CoKNi2O6 (P-31m, No. 162) by r2SCAN+U → cell volume V 128.6 Å³, number of atoms in the cell 10
CoFe2Pd (C2/m, No. 12) by PET-OMat-S (machine-learned potential) → conventional cell volume (8 atoms) 101.3 Å³
Sn2Zn2Se3Te (C2) by PBEsol → unit cell volume 411.9 Å³, number of atoms in the cell 16
MoSeTe (P-6m2, No. 187) by LDA → volume of the unit cell 129.8 Å³, number of atoms in the cell 6, volume per atom 21.64 Å³
B6Cr2Pa (Immm, No. 71) by r2SCAN → unit cell volume 162.9 Å³, number of formula units Z 2, volume per atom 9.050 Å³
Cu3Pd (P63/mmc, No. 194) by r2SCAN → unit cell volume (8 atoms) 99.05 Å³
ordered Cs0.75K0.25I (Cmmm, No. 65) by r2SCAN+D4 → cell volume (16 atoms) 873.1 Å³, volume per atom 54.57 Å³
Ba (Im-3m) by revPBE → unit cell volume (2 atoms) 116.4 Å³
wurtz-stannite AgCd2GaS4 by r2SCAN-L → volume of the conventional unit cell (16 atoms) 378.7 Å³
B2NaO5Sc (P21/c, No. 14) by r2SCAN → unit cell volume (Z = 4) 394.2 Å³
Cs3KO6Pb2 (Pm, No. 6) by PBEsol → volume of the unit cell 254.4 Å³, number of atoms in the cell 12
Mo2SeTe7W2 (P3m1, No. 156) by rev-vdW-DF2 → volume of the conventional unit cell 297.0 Å³, number of formula units Z 1, volume per atom 24.75 Å³